Task: estimate the PBEsol result for LiLuPd2 (Fm-3m).
Answer: formation energy -0.68 eV per atom

Task: estimate the r²SCAN result for YCo3B2 (P6/mmm).
Answer: shear modulus 140 GPa and Young's modulus 344 GPa

Q: What does r²SCAN give for rubidium azide (RbN3) (P4/mmm)?
A: The electron effective mass is 0.64 electron masses.

Task: estimate the r²SCAN+rVV10 result for antimony triiodide (SbI3) (C2/m).
Answer: density 4.98 g/cm³ and cohesive energy 2.13 eV/atom
When SbI3 (R-3) is measured, the density is 4.92 g/cm³ (290 K) and the cohesive energy is 1.73 eV per atom (heats of formation).

Q: What does G0W0@r²SCAN give for Mg2ScNbO6 (R3) (start: r²SCAN)?
A: The least direct gap by G0W0 from r2SCAN is 6.22 eV and the excess of the least direct gap over the band gap by G0W0 from r2SCAN is 0.13 eV.

Q: What does GLLB-SC give for BAlP2 (P-4m2)?
A: The hole mass (harmonic mean over directions) is 0.343 m_e.

Task: estimate the r²SCAN, of the electrons alone, at long wavelengths result for strontium hexaborate (SrB6O10) (Cm).
Answer: birefringence 0.105 and refractive index 1.443

Task: estimate the r²SCAN, static, by perturbation theory result for MoTeO5 (Ima2).
Answer: powder-averaged static d 8.31 pm/V and largest static d for like polarisations 14.54 pm/V